Task: estimate the r2SCAN+rVV10 result for Pu2URb3Te6 (C2/m).
Answer: mean atomic volume 38.8 Å^3/atom

Q: What does HSE06 + spin-orbit coupling give for free carriers (electrons) in PdLi2F6 (P42/mnm)?
A: The Seebeck coefficient (1e+18 cm⁻³ doping, 300 K) is -801 μV K⁻¹, the Seebeck coefficient (1e+19 cm⁻³ doping, 300 K) is -602 μV K⁻¹, the Seebeck coefficient (1e+20 cm⁻³ doping, 300 K) is -404 μV K⁻¹ and the Seebeck coefficient (1e+21 cm⁻³ doping, 300 K) is -202 μV K⁻¹.

Q: What does r2SCAN with HSE06 band edges give for TaN on AlSb(110) (remark: this method failed a lab check: a barrier's change between two contacts on one III–V crystal; this method failed a lab check: a barrier's change between two nitrides or other such compounds on Si or Ge)?
A: The n-type barrier height is 1.33 eV and the p-type barrier height is 0.243 eV.

Task: estimate the r2SCAN+SOC result for Sn6AuAg2Ni3Pd3 (R3) ((10-10) plane strained biaxially by -2%).
Answer: theoretical E_gap 0.00 eV

Q: What does r2SCAN give for AgPd2W (P4/mmm)?
A: The density of states at the Fermi energy including spin-orbit interaction is 0.47 per eV per atom.

Task: estimate the HSE06 result for C10H12CuN4O4 (P21/c).
Answer: theoretical E_gap 4.21 eV

Q: What does r2SCAN give for amorphous Fe45W14Mn12B29 (at.%) (remark: a learned potential made the glass)?
A: The phonon heat capacity Cv(500 K) in the harmonic approximation is 0.380 J/g·K and the phonon heat capacity Cv(600 K) in the harmonic approximation is 0.388 J/g·K.

Task: estimate the r2SCAN result for PtBaGe3 (I4mm).
Answer: ΔEf -0.68 eV per atom

Q: What does HSE06+D3 give for C6H18SSi2 (C2/c) (P = 6 GPa)?
A: The electron effective mass m* is 0.67 m_e.

Task: estimate the HSE06 + spin-orbit coupling result for p-type transport in ZrZnSr2S5 (Cmc21).
Answer: Seebeck coefficient (1e+18 cm⁻³ doping, 300 K) 485 μV K⁻¹, Seebeck coefficient (1e+19 cm⁻³ doping, 300 K) 292 μV K⁻¹ and Seebeck coefficient (1e+20 cm⁻³ doping, 300 K) 136 μV K⁻¹

Task: estimate the HSE06 result for MnCu3Se4 (I-42m).
Answer: theoretical E_gap 0.00 eV

Q: What does HSE06 + spin-orbit coupling give for Sn4SrTe5 (Immm)?
A: The ratio of a-axis electrical conductivity to relaxation time at 300 K without doping is 9.2e-05 ×10¹⁸ per Ω m s, the ratio of a-axis electrical conductivity to relaxation time at 600 K without doping is 0.032 ×10¹⁸ per Ω m s, the ratio of a-axis electrical conductivity to relaxation time at 900 K without doping is 0.34 ×10¹⁸ per Ω m s, the σb/τ (undoped, 300 K) is 0.00014 ×10¹⁸ per Ω m s, the σb/τ (undoped, 600 K) is 0.054 ×10¹⁸ per Ω m s and the σb/τ (undoped, 900 K) is 0.63 ×10¹⁸ per Ω m s.

Q: What does PET-OMat-S (machine-learned potential) give for HfBa2S2Se2 (I4/mmm) ((001) plane strained biaxially by -1.2%)?
A: The lowest q = 0 optical phonon frequency ν_opt (minus sign if imaginary) is 57.52 1/cm.

Task: estimate the r2SCAN+rVV10 result for Ba2Ca2Sb2O (I4/mmm).
Answer: D_calc 4.85 g/cm^3, energy relative to competing phases -49 meV per atom and cohesive energy (E_coh) 4.39 eV per atom

Task: estimate the r2SCAN result for PdY2RaO5 (P4/mbm).
Answer: mh (∥ ab) 3.6 m_e and hole effective mass along [001] 2.8 m_e

Task: estimate the PET-OMat-S (machine-learned potential) result for ordered Ba0.25Sr0.75RhCoSn2 (I4mm).
Answer: isotropic aggregate VS 1.949 km s⁻¹ and Debye temperature ΘD from the average sound velocity 232.5 K